First-principles data

Crystal & Symmetry & Theory & Remark & Magnetic moment per formula unit [μB] \\
\hline
Fe$_{4}$K$_{3}$Cl$_{12}$ & P1 & r²SCAN+U+rVV10 & - & 0.00 \\
AlBa$_{2}$SbS$_{2}$ & Pnma & HSE06 & - & 0.00 \\
BiAcTe & I4/mmm & r²SCAN+rVV10 & - & 0.00 \\
WCuCs$_{3}$S$_{5}$ & Pnma & r²SCAN+rVV10 & - & 0.00 \\
AlB2 & P6/mmm & PBEsol & - & 0.00 \\
CoRh & R-3m & PBEsol & another spin order may be lower & 2.30 \\
PdLiF$_{4}$ & I4$_{1}$md & r2SCAN & - & 0.00 \\
Ni$_{3}$Pd$_{2}$Co$_{2}$ & C2/m & v2-sregTM & another spin order may be lower & 6.37 \\
YCuOSe & P4/nmm & LDA & - & 0.00 \\
PuLa$_{3}$Cs$_{4}$O$_{8}$ & R-3m & r2SCAN & - & 5.00 \\
Mg$_{4}$Th$_{2}$Na$_{2}$RbP$_{4}$N$_{2}$F & I4/mmm & r²SCAN+rVV10 & - & 0.00 \\
CH$_{3}$NH$_{3}$InGe$_{2}$Cl$_{6}$ & P1 & r²SCAN+rVV10 & - & 0.00 \\
Y3HfPt4PbBi3 & P-43m & r2SCAN & - & 0.00 \\
In9S10 & P-3m1 & r2SCAN & - & 0.00 \\
Y$_{2}$C$_{2}$S & C2/m & r²SCAN+rVV10 & - & 0.00 \\
OsTeSe & P2$_{1}$3 & r²SCAN+rVV10 & - & 0.00 \\